Computed values

compound	symmetry	case	functional	remark	result
Ba2Ir2In3Sn	Cm	-	DFT-r2SCAN	-	bare Drude plasma energy 3.24 eV; minimum unscreened ħω_p over polarizations 2.54 eV; lowest bulk plasmon energy 11.22 eV; −Re(ε)/Im(ε) at a wavelength of 633 nm 0.22; total solar absorptance of an opaque surface 45 %; luminous transmittance of a 10 nm thick film 36 %
amorphous germanium-tellurium-selenium-sulfur (27 at.% Ge, 31 at.% Te, 20 at.% Se and 22 at.% S)	-	-	r2SCAN with HSE06's shift	a learned potential made the glass	refractive index n at λ = 1550 nm 2.862
ordered Mg$_{0.5}$Cd$_{0.25}$Zn$_{0.25}$Se	I$\bar{4}$2m, No. 121	p-type transport	HSE06+SOC	-	Seebeck coefficient at 600 K and a carrier concentration of 1e+18 cm⁻³ 649 uV/K; Seebeck coefficient at 600 K and a carrier concentration of 1e+19 cm⁻³ 451 uV/K; Seebeck coefficient at 600 K and a carrier concentration of 1e+20 cm⁻³ 260 uV/K; Seebeck coefficient at 600 K and a carrier concentration of 1e+21 cm⁻³ 108 uV/K
double perovskite Ba$_2$YSbO$_6$	Fm$\bar{3}$m, No. 225	Zr dopant on an Y site (Zr$_\text{Y}$), growth conditions most conducive to defect formation	r2SCAN with HSE06 band edges	-	formation energy in the +1 charge state with the Fermi level at the valence band maximum -3.04 eV; formation energy in the -1 charge state with the Fermi level at the valence band maximum 6.10 eV